Simulation summary

PBEsol+DMFT run on Co2Mn2TiZr [P-4m2] finished: coefficient of the T-linear term in the electronic heat capacity = 38.910 mJ/(mol K²)
r2SCAN+rVV10 run on GaLaSe2 [Cm] finished: entropy of lattice vibrations at 50 K = 19.2 J/(mol K), entropy of lattice vibrations at 100 K = 59.6 J/(mol K), entropy of lattice vibrations at 200 K = 118.4 J/(mol K), entropy of lattice vibrations at 298 K = 156.0 J/(mol K), entropy of lattice vibrations at 600 K = 224.4 J/(mol K), entropy of lattice vibrations at 1000 K = 275.2 J/(mol K)
r2SCAN run on non-crystalline Mo70B30 (remark: a learned potential made the glass) finished: total DOS at the Fermi level = 0.55 per eV per atom, bare linear-in-T coefficient of the electronic specific heat = 1.6 ×10⁻⁴ k_B/K per atom
PBEsol+DMFT run on RuSn2 [I4/mcm] finished: coefficient of the T-linear term in the electronic heat capacity = 5.289 mJ/(mol K²)
PBEsol+DMFT run on Co3Pt5 [P4/mmm], (110)-oriented surface, t_film = 3.8 Å finished: coefficient of the T-linear term in the electronic heat capacity = 273.92 mJ/(mol K²)
r2SCAN run on BiGa3In3 [R-3] finished: E_hull = 118 meV per atom, cohesive energy E_c = 2.48 eV per atom, D(E_F) = 0.42 per eV per atom, band-structure Sommerfeld coefficient γ_band = 6.86 mJ/(mol K²), calculated density = 7.46 g cm⁻³, formation energy per atom including spin-orbit coupling = 0.096 eV per atom
r2SCAN run on HfO4Sn [I41md] finished: isochoric heat capacity C_V at T = 50 K = 16.8 J/(mol K), isochoric heat capacity C_V at T = 100 K = 46.2 J/(mol K), isochoric heat capacity C_V at T = 200 K = 89.4 J/(mol K), isochoric heat capacity C_V at T = 298 K = 113.4 J/(mol K), isochoric heat capacity C_V at T = 600 K = 138.6 J/(mol K), isochoric heat capacity C_V at T = 1000 K = 145.2 J/(mol K)
PET-MAD, harmonic, on a structure that the potential relaxed and DFT didn't run on GaSn5Sr [P3m1] finished: upper-to-lower edge frequency ratio of the lowest phonon band gap (machine-learning potential, 1 if no gap) = 1.05, zero-point vibrational energy (ZPVE) from a machine-learning interatomic potential = 21.9 meV per atom, vibrational entropy at 298 K from a machine-learning potential = 301.7 J/(mol K)
r2SCAN run on Ni2Rh5V5 [C2/m] finished: E_hull = 78 meV per atom, cohesive energy E_c = 5.30 eV per atom, D(E_F) = 0.55 per eV per atom, band-structure Sommerfeld coefficient γ_band = 15.5 mJ/(mol K²), calculated density = 9.50 g cm⁻³
r2SCAN run on PdPt3Ru2 [P4/mmm] finished: E_hull = 51 meV per atom, cohesive energy E_c = 5.61 eV per atom, D(E_F) = 1.35 per eV per atom, band-structure Sommerfeld coefficient γ_band = 19.02 mJ/(mol K²), calculated density = 16.9 g cm⁻³
PBEsol+DMFT run on CoPt4Ni [P4/mmm] finished: coefficient of the T-linear term in the electronic heat capacity = 68.52 mJ/(mol K²)
PBEsol+DMFT run on CoMo2W [R-3m] finished: coefficient of the T-linear term in the electronic heat capacity = 22.912 mJ/(mol K²)
r2SCAN run on Ba2Si6Sr [P6/mmm] finished: E_hull = 76 meV per atom, cohesive energy E_c = 4.13 eV per atom, D(E_F) = 0.57 per eV per atom, band-structure Sommerfeld coefficient γ_band = 12.15 mJ/(mol K²), calculated density = 4.01 g cm⁻³
PBEsol+DMFT run on MoSi2Zr [Pmm2] (remark: doubtful: differences from other cells or methods may come from unequal k-meshes, smearings or other settings) finished: coefficient of the T-linear term in the electronic heat capacity = 4.360 mJ/(mol K²)
r2SCAN run on CaO6RuZr [P-31c] finished: E_hull = 120 meV per atom, cohesive energy E_c = 5.80 eV per atom, D(E_F) = 0.47 per eV per atom, band-structure Sommerfeld coefficient γ_band = 9.90 mJ/(mol K²), calculated density = 4.58 g cm⁻³
PBEsol+DMFT run on Ni4N [Pm-3m], -1.6% biaxial strain in the (001) plane finished: coefficient of the T-linear term in the electronic heat capacity = 27.080 mJ/(mol K²)
r2SCAN+U, harmonic, at constant volume run on PbTi2O5 [Pmmn] finished: r2SCAN+U harmonic constant-volume heat capacity at 298 K = 153.6 J/(mol K)
r2SCAN run on LaPdAl3 [I4mm] finished: E_hull = 0.0 meV per atom, cohesive energy E_c = 4.51 eV per atom, D(E_F) = 0.47 per eV per atom, band-structure Sommerfeld coefficient γ_band = 5.55 mJ/(mol K²), calculated density = 5.30 g cm⁻³
PBEsol+DMFT run on Ti2CoGa [P4/mmm], (110) surface, 3.9 Å film finished: coefficient of the T-linear term in the electronic heat capacity = 10.740 mJ/(mol K²)
PBEsol+DMFT run on NiPd4, film, in (001) orientation,, film thickness ~9 Å, {100}-oriented with respect to the parent cubic axes, Li in place of the outermost Pd finished: coefficient of the T-linear term in the electronic heat capacity = 26.450 mJ/(mol K²)
r2SCAN+rVV10 run on BaPdZrTe3 [P21/m] finished: E_hull = 9 meV per atom, cohesive energy E_c = 4.65 eV per atom, D(E_F) = 0.12 per eV per atom, band-structure Sommerfeld coefficient γ_band = 1.62 mJ/(mol K²), calculated density = 6.79 g cm⁻³, formation energy per atom including spin-orbit coupling = -1.278 eV per atom
PBEsol+DMFT run on C4Nb4Ta [I4/m] finished: coefficient of the T-linear term in the electronic heat capacity = 7.686 mJ/(mol K²)
PBEsol+DMFT run on Hf3RuSb2Zr3 [P-62m] finished: coefficient of the T-linear term in the electronic heat capacity = 22.518 mJ/(mol K²)
a learned potential, harmonic, at constant volume, without any electrons' part, on a structure that the potential relaxed and DFT didn't run on Ge3O8Si [P21/c] finished: harmonic heat capacity at 298 K by a learned potential = 188 J/(mol K)
r2SCAN run on Ag9In4 alloyed with Sn at 3 of 16 In positions finished: volumetric change from elements to compound = -5.78 %, formation enthalpy ΔH_f = -0.0380 eV/atom, E_hull (compound itself excluded from the hull) = 0.0098 eV/atom
r2SCAN run on Y2RhIrSi2 [Pmc21] finished: E_hull = 0.0 meV per atom, cohesive energy E_c = 6.15 eV per atom, D(E_F) = 0.36 per eV per atom, band-structure Sommerfeld coefficient γ_band = 5.10 mJ/(mol K²), calculated density = 8.16 g cm⁻³, formation energy per atom including spin-orbit coupling = -1.128 eV per atom
r2SCAN+rVV10, harmonic run on O4STe [Cc] finished: maximum phonon energy ħω_max (r²SCAN) = 1068 cm^-1, r²SCAN-calculated S_vib at 298 K = 129.0 J/(mol K), phonon ω_min (r2SCAN, negative if imaginary, else 0) = 0 cm^-1, average vibrational frequency of Te (r2SCAN) = 172 cm^-1, mean force constant of Te (r2SCAN) = 352 N/m
r2SCAN run on Ge3LaTi [P63/mmc] finished: isochoric heat capacity C_V at T = 50 K = 35.0 J/(mol K), isochoric heat capacity C_V at T = 100 K = 79.5 J/(mol K), isochoric heat capacity C_V at T = 200 K = 109.5 J/(mol K), isochoric heat capacity C_V at T = 298 K = 117.5 J/(mol K), isochoric heat capacity C_V at T = 600 K = 123.0 J/(mol K), isochoric heat capacity C_V at T = 1000 K = 124.0 J/(mol K)
r2SCAN run on Ga5Ni [I4/mcm] finished: isochoric heat capacity C_V at T = 50 K = 54.6 J/(mol K), isochoric heat capacity C_V at T = 100 K = 107.4 J/(mol K), isochoric heat capacity C_V at T = 200 K = 136.8 J/(mol K), isochoric heat capacity C_V at T = 298 K = 143.4 J/(mol K), isochoric heat capacity C_V at T = 600 K = 148.2 J/(mol K), isochoric heat capacity C_V at T = 1000 K = 148.8 J/(mol K)
r2SCAN run on Al2FeIr [P4/mmm] finished: E_hull = 61 meV per atom, cohesive energy E_c = 5.36 eV per atom, D(E_F) = 0.15 per eV per atom, band-structure Sommerfeld coefficient γ_band = 1.44 mJ/(mol K²), calculated density = 9.58 g cm⁻³, formation energy per atom including spin-orbit coupling = -0.605 eV per atom
r2SCAN run on Sc6Ga2C [Fm-3m] finished: E_hull = 33 meV per atom, cohesive energy E_c = 4.75 eV per atom, D(E_F) = 0.67 per eV per atom, band-structure Sommerfeld coefficient γ_band = 14.22 mJ/(mol K²), calculated density = 4.01 g cm⁻³
PET-OMAD-S (machine-learned potential) run on AlCuNbNi [F-43m] finished: lowest optical phonon frequency at Γ (imaginary shown as negative) = 125.6 cm^-1, mean linear expansion coefficient α at room temperature = 12.99 ppm/K, average Grüneisen parameter at room temperature = 2.174, heat capacity at room temperature under constant pressure = 95.68 J/(mol K), entropy at 298.15 K = 137.24 J/(mol K)